Computed values

In5NP2As2 (R3m), at 4 GPa by GFN1-xTB (tight binding) => lowest optical phonon frequency at Γ (imaginary shown as negative) -28.50 cm-1
Mo6SrTe6 (P-6, hexagonal) by r²SCAN+rVV10 => electronic density of states at the Fermi level N(EF) 0.15 per eV per atom
AlBa8 (I4/mmm, tetragonal) by r2SCAN meta-GGA => volume scaling exponent of the magnetic moment 0.71, bulk modulus 8.7 GPa
Ca6GaZn (I4/mmm, tetragonal) by SG4 (remark: doubtful: it includes the strain energy of another functional's geometry) => formation energy -0.16 eV atom⁻¹
B6Cr2Sm (Immm, orthorhombic) by r2SCAN meta-GGA => Sm-5d N(EF) per eV per Sm atom 0.24, Cr-3d N(EF) per eV per Cr atom 1.03, B-2p N(EF) per eV per B atom 0.093
KRb3Li4Te4 (I4mm) by DFT-LDA => calculated minimum direct band gap 2.421 eV
CrMnRu2 (Amm2) by r2SCAN meta-GGA => Cr-3d N(EF) per eV per Cr atom 0.47, Mn-3d N(EF) per eV per Mn atom 0.38, Ru-4d N(EF) per eV per Ru atom 0.74
Br6KMgTi (Cc, monoclinic) by HSE06 hybrid DFT => calculated direct gap Eg^dir 2.65 eV
AlGaInSb3 (Cm, monoclinic) by r2SCAN meta-GGA => harmonic mean of the directional hole effective masses 0.107 m_e
Al2CLaMn2 (P4/mmm, tetragonal), neutral manganese-site vacancy, 24-atom supercell by DFT (PBEsol) (remark: doubtful: the cell isn't fully relaxed) => average DOS within approximately ±0.4 eV of the Fermi level 0.647 states/eV per atom, spin polarization around the Fermi energy -24.92 %, net magnetic moment of the simulation cell (spin only) 6.433 μ_B, highest spin magnetic moment among all atomic sites 1.748 μ_B
chalcopyrite As2GeZn by evGW0@r²SCAN => calculated energy gap 1.21 eV; vs lab value: band gap = 1.15 eV (chalcopyrite, at Γ)
beta-Al2Ca3N4, aluminum-site vacancy by r²SCAN with HSE06 band edges => no-phonon line energy for electron trapping by the defect in charge state -2 2.26 eV, lattice relaxation energy for electron capture by the -2 charge state 0.72 eV, average phonon energy ⟨ħω⟩ for electron trapping at a defect of charge -2 55 meV, lower-bound estimate of the Huang–Rhys parameter S for electron trapping in charge state -2 13.2, classical ΔEb for nonradiative electron capture at charge -2 0.83 eV, peak photon energy emitted if electron capture by the -2 charge state is radiative 1.55 eV